Calculated properties

[r2SCAN+rVV10] tetragonal CuPt4Co3 (space group P4/mmm): electronic DOS in a window of about ±0.2 eV centered on the Fermi energy = 0.677 states/eV per atom, spin polarization near the Fermi level = -54.48 %, maximum atom-resolved spin moment = 2.185 μ_B
[PBEsol] cubic Al3Ni5 (space group Im-3m): electronic DOS in a window of about ±0.2 eV centered on the Fermi energy = 0.586 states/eV per atom
[r2SCAN+rVV10] Sc2SeS (space group R3m): electronic DOS in a window of about ±0.2 eV centered on the Fermi energy = 0.459 states/eV per atom, mean Fermi velocity ⟨v_F⟩ = 3.042 10⁵ m/s
[r2SCAN] rhombohedral TlVF2(11-20) slab (space group R-3m), 8.2 Å slab (remark: doubtful: the k-mesh, or the interpolation on it, may be too coarse): electronic DOS in a window of about ±0.2 eV centered on the Fermi energy = 0.177 states/eV per atom
[r2SCAN] orthorhombic AgPd4Mo (space group Pmmm), ε_biax = -1.2% in the (010) plane: electronic DOS in a window of about ±0.2 eV centered on the Fermi energy = 0.567 states/eV per atom, E_strain = 3.277 meV atom⁻¹, average in-plane stress (σ_xx + σ_yy)/2 (tensile > 0) = -2.916 GPa
[PBEsol] Zr3N2 (space group R-3m), -1.2% uniaxial strain along [1-100]: electronic DOS in a window of about ±0.2 eV centered on the Fermi energy = 0.511 states/eV per atom, E_strain = 0.693 meV atom⁻¹, longitudinal stress in uniaxial tension (+) or compression (−) = -2.651 GPa
[r2SCAN+rVV10] tetragonal Mo5V3 (space group P4/mmm), at 16 GPa (remark: doubtful: the average over energy may be far from the value at the Fermi level itself, and can even change the other way): electronic DOS in a window of about ±0.2 eV centered on the Fermi energy = 0.507 states/eV per atom
[rSCAN] orthorhombic Sn3AgAu4 (space group Pmm2), uniaxial strain ∥ [001]: +2%, transverse dimensions constant: electronic DOS in a window of about ±0.2 eV centered on the Fermi energy = 0.374 states/eV per atom
[LDA] trigonal ordered Ba0.5Sr0.5CuZn (space group P-3m1) (remark: doubtful): electronic DOS in a window of about ±0.2 eV centered on the Fermi energy = 0.590 states/eV per atom
[N12] LaIrGe3 (space group I4mm): electronic DOS in a window of about ±0.2 eV centered on the Fermi energy = 0.329 states/eV per atom
[LAK] Sc3FeSn (space group Pm-3m): electronic DOS in a window of about ±0.2 eV centered on the Fermi energy = 0.676 states/eV per atom
[r2SCAN] tetragonal Al2Zn5 (space group I4/mmm), at 2.5 GPa: electronic DOS in a window of about ±0.2 eV centered on the Fermi energy = 0.244 states/eV per atom
[HISS] hexagonal Sn2In3RhSr3 (space group P-62m): electronic DOS in a window of about ±0.2 eV centered on the Fermi energy = 0.565 states/eV per atom
[PBEsol] hexagonal CoCrGe (space group P63/mmc): electronic DOS in a window of about ±0.2 eV centered on the Fermi energy = 1.039 states/eV per atom, spin polarization near the Fermi level = 25.52 %, maximum atom-resolved spin moment = 1.643 μ_B, magnetocrystalline anisotropy energy (positive for an easy axis) = -0.009 meV atom⁻¹, magnetocrystalline anisotropy energy density (positive for an easy axis) = -0.120 MJ/m³, local orbital moment on the most magnetic species = -0.008 μ_B
[AM05] tetragonal Al3Ag4 (space group I4mm), ε_biax = +1.2% in the (001) plane (remark: doubtful): electronic DOS in a window of about ±0.2 eV centered on the Fermi energy = 0.406 states/eV per atom
[PBEsol] tetragonal Ru2BaP2 (space group I4/mmm): electronic DOS in a window of about ±0.2 eV centered on the Fermi energy = 0.324 states/eV per atom
[PBEsol] tetragonal Au2Fe3 (space group P4/mmm), lattice parameters set to Fe3Ni2 values: electronic DOS in a window of about ±0.2 eV centered on the Fermi energy = 0.959 states/eV per atom, spin polarization near the Fermi level = -25.86 %, maximum atom-resolved spin moment = 2.384 μ_B
[mTASK] tetragonal AlPtW6 (space group P4/mmm): electronic DOS in a window of about ±0.2 eV centered on the Fermi energy = 0.497 states/eV per atom
[mBEEF] orthorhombic In2ZnSc(001) slab (space group Cmcm), 5.0 Å slab (remark: doubtful): electronic DOS in a window of about ±0.2 eV centered on the Fermi energy = 0.698 states/eV per atom
[TPSS] hexagonal PdLaP (space group P-6m2): electronic DOS in a window of about ±0.2 eV centered on the Fermi energy = 0.318 states/eV per atom, mean Fermi velocity ⟨v_F⟩ = 3.475 10⁵ m/s
[HSE06] monoclinic Ta2Se3 (space group P21/m), ε_biax = -1.5% in the (001) plane: electronic DOS in a window of about ±0.2 eV centered on the Fermi energy = 0.295 states/eV per atom, E_strain = 3.988 meV atom⁻¹, average in-plane stress (σ_xx + σ_yy)/2 (tensile > 0) = -2.364 GPa
[r2SCAN+SOC] tetragonal MgAu3 (space group I4/mmm): electronic DOS in a window of about ±0.2 eV centered on the Fermi energy = 0.293 states/eV per atom, mean Fermi velocity ⟨v_F⟩ = 11.29 10⁵ m/s
[MS2] CaF2-type FeSi2, ε_biax = +3.6% in the (001) plane: electronic DOS in a window of about ±0.2 eV centered on the Fermi energy = 0.868 states/eV per atom, mean Fermi velocity ⟨v_F⟩ = 4.136 10⁵ m/s, E_strain = 13.37 meV atom⁻¹, average in-plane stress (σ_xx + σ_yy)/2 (tensile > 0) = 5.296 GPa
[HSE03] tetragonal GaZnBaSi2 (space group I-4m2): electronic DOS in a window of about ±0.2 eV centered on the Fermi energy = 0.177 states/eV per atom